| crystal | symmetry | case | theory | remark | result |
|---|---|---|---|---|---|
| Bi$_2$FeGaO$_6$ | P2$_1$/c | - | r2SCAN+U | - | hole mass (normal to the ab plane) 1.2 m_e; hole mass (along b) 2.2 m_e; hole mass (along a) 4.5 m_e |
| TiPdGe | P$\bar{6}$2m | -0.5% uniaxial strain parallel to [11$\bar{2}$0] | PET-OMat-S (machine-learned potential) | without LO-TO splitting | top optical phonon 247 cm⁻¹ |